First-principles data

DFT-PBEsol gives Ni4Al3 (space group I4/mmm) a cell volume V of 166.2 Å³, a number of atoms in the cell of 14 and a volume per atom of 11.87 Å³.
DFT (r2SCAN) gives Co$_4$Al$_3$Sn (space group P4/mmm, #123) a cell volume V (Z = 1) of 97.24 Å³.
DFT-PBEsol predicts that Zr$_2$TaVGe$_2$ (space group Immm, #71) has a cell volume V of 206.9 Å³ and a number of atoms in the cell of 12.
hybrid DFT (HSE06) predicts that FrYO$_2$ (space group P6$_3$/mmc, #194) has a cell volume V (8 atoms) of 152.7 Å³ and a volume per atom of 19.09 Å³.
DFT (LDA) predicts that Ga4PAsSb2 (space group P3m1) has a cell volume V (8 atoms) of 196.7 Å³.
Stillinger-Weber (force field) gives Hg$_3$S$_2$Se (space group I$\bar{4}$m2, #119) a cell volume V of 313.0 Å³ and a number of formula units Z of 2.
DFT-PBEsol gives antiperovskite Co$_3$SnC a cell volume V (5 atoms) of 54.45 Å³ and a volume per atom of 10.89 Å³.
WC gives Sn$_2$Ge$_5$Te$_7$ (space group C2/m, #12) a cell volume V (28 atoms) of 787.1 Å³ and a volume per atom of 28.11 Å³.
PET-MAD-S 1.6 (machine-learned potential) gives Na$_2$CdGeSe$_4$ (space group I$\bar{4}$, #82) a cell volume V (16 atoms) of 457.3 Å³.
PET-OMAD-S+D3(BJ) (machine-learned potential) gives monoclinic GaTe (space group C2/m, #12) a cell volume V (24 atoms) of 660.3 Å³.
DFT (LDA) gives ReCo$_2$Si (space group Fm$\bar{3}$m, #225) (remark: doubtful) a cell volume V (Z = 4) of 181.8 Å³ and a volume per atom of 11.37 Å³.
PBE+D3(BJ) predicts that AlBN$_2$ (space group P3m1, #156) has a cell volume V (Z = 3) of 132.6 Å³.